First-principles data

1. MoPd6Au2 in C2/m: HSE06 hybrid DFT unit cell volume (Z = 2) 276.8 Å³
2. BiTe2O5Cl in P4/mmm: r2SCAN+rVV10 unit cell volume (9 atoms) 130.1 Å³